Simulation summary

Compound; Symmetry; Method; Remark; Result
monoclinic AuPbScSe3; P21/m, No. 11; PET-OMAD-S (machine-learned potential); doubtful: it relaxed to a cell whose proportions differ from the given one's by over 8%; "unit cell volume 280.7 Å³; number of formula units Z 2"
hexagonal BiNiV; P63/mmc, No. 194; r2SCAN; "not the ground state; doubtful"; unit cell volume (6 atoms) 101.9 Å³
monoclinic GeN2OSi; Cm, No. 8; r2SCAN; -; "conventional cell volume 254.4 Å³; number of atoms in the cell 20"
orthorhombic BiCl2CuSe; Cmcm, No. 63; r²SCAN+D4; -; "cell volume 457.2 Å³; number of atoms in the cell 20; volume per atom 22.86 Å³"